Within DFT (r2SCAN), Remeika phase Ca3Ir4Sn13 is found to have an avg. Bader vol. (Ca) of 14.3 Å³, an avg. Bader vol. (Ir) of 25.1 Å³ and an avg. Bader vol. (Sn) of 24.8 Å³.

Within r2SCAN+rVV10, C30H35N3O4 (P1) is found to have an avg. Bader vol. (C) of 9.2 Å³, an avg. Bader vol. (H) of 6.3 Å³, an avg. Bader vol. (O) of 14.6 Å³ and an avg. Bader vol. (N) of 13.0 Å³.

KBiSnI6 (P312) was studied in r2SCAN+rVV10, where its average electron effective mass equals 1.00 m0.

Mg2CdF6 (Pbcn) was studied in r2SCAN+rVV10, where its net spin moment equals 0.00 Bohr magnetons per atom.

the junction between Al0.125Ga0.875As0.75P0.25 and Ga0.9375In0.0625As, strained to In0.625Al0.375P (110) was studied in HSE06+SOC, where its conduction band offset of Ga0.9375In0.0625As with respect to Al0.125Ga0.875As0.75P0.25 equals -0.183 eV, its valence band offset of Al0.125Ga0.875As0.75P0.25 with respect to Ga0.9375In0.0625As equals -0.126 eV, its calculated band gap of Al0.125Ga0.875As0.75P0.25 equals 1.337 eV and its calculated band gap of Ga0.9375In0.0625As equals 1.028 eV.

dinickel boride (I4/mcm) was studied in DFT (r2SCAN), where its N(E) within ~0.4 eV of E_F equals 0.620 states/eV per atom.

18H-silicon carbide was studied in r2SCAN+SOC, where its SOC-induced valence-band spin splitting equals 0.00 meV and its conduction-band spin splitting Δ_c equals 0.00 meV.

Within MACE-MPA-0+D3(BJ) (machine-learned potential), SiGeS4 (I4_1/a) is found to have a Hill-averaged shear modulus G_H of 12.95 GPa, a VRH Young's modulus of 32.68 GPa, a maximum zone-centre phonon frequency ω_max of the modelled cell of 531.2 cm⁻¹, an energy relative to the composition-weighted average of GeS2 and SiS2 in their P42/nmc forms of -10.78 meV atom⁻¹ and a Poisson's ratio (Hill) of 0.261.

Within r2SCAN+rVV10, LaGeI (P-3m1) is found to have an electronic density of states N(E_F) with SO coupling of 0.36 per eV per atom.

Within WC, LaIr2Al3 (P6/mmm) is found to have a N(E) within ~0.4 eV of E_F of 0.592 states/eV per atom.

CeAuAl (Pnma) was studied in DFT (r2SCAN), where its J_s equals 0.21 T and its degree of spin polarisation at the Fermi energy equals 10 %.

Electrons in Ca2TeO5 (C2/c) was studied in HSE06+SOC, where its maximum S²σ/τ at 300 K equals 3.0 ×10¹⁰ W/(m K² s), its maximum S²σ/τ at 600 K equals 8.0 ×10¹⁰ W/(m K² s) and its maximum S²σ/τ at 900 K equals 14 ×10¹⁰ W/(m K² s).